Within r²SCAN, orthorhombic Br1 La2 S5 Sb1 (Pnma, No. 62) is found to have a conventional cell volume of 890.6 Å³ and a number of atoms in the cell of 36. Within PET-MAD-S 1.6 (machine-learned potential), orthorhombic hafnium oxide (Pbcn, No. 60) is found to have a cell volume of 146.8 Å³ and a number of atoms in the cell of 12. triclinic B1 Ba1 F1 O4 Ti1 (P1, No. 1) was studied in r²SCAN, where its volume of the unit cell (8 atoms) equals 108.9 Å³ and its volume per atom equals 13.61 Å³. Within r2SCAN+U, tetragonal Co1 F6 K2 Mg1 (P4/mmm, No. 123) is found to have a volume of the unit cell (10 atoms) of 130.4 Å³.